crystal  symmetry  method  result
hexagonal Y₃Mg₃CuGaAl  P-6  r²SCAN  unit cell volume 202.3 Å³; number of formula units Z 1; volume per atom 22.48 Å³
hexagonal HfSTe  P6₃mc  SCAN+rVV10  unit cell volume 159.5 Å³; number of atoms in the cell 6; volume per atom 26.58 Å³
trigonal SrScAu₂Ga₂  P-3m1  WC  unit cell volume (6 atoms) 127.7 Å³
monoclinic Rb₂NpI₄Cl₂  C2/m  r2SCAN+rVV10  unit cell volume (18 atoms) 700.0 Å³; volume per atom 38.89 Å³
cubic Ti₂MoRu  Fm-3m  DFT-LDA  unit cell volume 228.2 Å³; number of atoms in the cell 16
tetragonal Pt₂US₄  I4₁/a  r²SCAN  unit cell volume 551.0 Å³; number of formula units Z 4
orthorhombic Sr₆AsS₄  Cmcm  r2SCAN+rVV10  unit cell volume 1291 Å³; number of formula units Z 4
monoclinic KTaOCl₄  C2  HSE06+D3  unit cell volume 322.8 Å³; number of formula units Z 2
cubic Ag  Fm-3m  SCC-DFTB (tight binding)  unit cell volume (4 atoms) 77.06 Å³; volume per atom 19.26 Å³
tetragonal Ba₃Sr₂Sc₄NbO₁₃  P4/mmm  r²SCAN  unit cell volume 1005 Å³; number of formula units Z 3; volume per atom 14.57 Å³
orthorhombic GdIn₁₂Al₃F₂₄  Fmmm  r²SCAN  unit cell volume 3070 Å³; number of atoms in the cell 160
monoclinic Ti₃TaAl₄  C2/m  PET-OMAD-S (machine-learned potential)  unit cell volume (16 atoms) 253.8 Å³
monoclinic Mg₃Sc₂Co₂  P2/m  r²SCAN  unit cell volume (Z = 1) 133.4 Å³
trigonal PdAuSn₂  P-3m1  DFT-LDA  unit cell volume 81.69 Å³; number of atoms in the cell 4; volume per atom 20.42 Å³
Ga4PAs2Sb  I-42m  GFN1-xTB (tight binding)  unit cell volume 395.4 Å³; number of formula units Z 2
Fe7GaAl4  Cm  r²SCAN  unit cell volume (Z = 2) 303.8 Å³
monoclinic Cs₄Cr₂O₅  C2/c  PBE+U  unit cell volume 1054 Å³; number of atoms in the cell 44
triclinic CsVOBrCl₃  P1  GGA-PBEsol  unit cell volume (Z = 1) 196.7 Å³; volume per atom 28.10 Å³
rhombohedral Ag₃SbTe₃  R-3  r2SCAN+rVV10  unit cell volume (hexagonal axes) 1140 Å³; number of atoms in the cell 42
tetragonal Yb₅Fe₄Al₁₇Si₆  P4/mmm  r²SCAN  unit cell volume (32 atoms) 519.0 Å³; volume per atom 16.22 Å³
MnNiPtCu  Pmmm  GGA-PBE  unit cell volume (Z = 1) 52.20 Å³; volume per atom 13.05 Å³
orthorhombic Nb₄SiCN₂  Pmm2  HSE  unit cell volume (8 atoms) 98.69 Å³
orthorhombic CaGd₂O₄  Pnma  r²SCAN  unit cell volume 396.2 Å³; number of formula units Z 4
Ba2HfRuO6  Fm-3m  GGA-PBEsol  unit cell volume 532.9 Å³; number of atoms in the cell 40; volume per atom 13.32 Å³